DFT results

compound & space group & functional & superconducting temperature at other mu star without 4f moments (0.10) [K] & superconducting temperature at other mu star without 4f moments (0.16) [K] \\
\hline
HoRh$_{2}$Ge$_{2}$ & I4/mmm & r²SCAN & 0.92 & 0.16 \\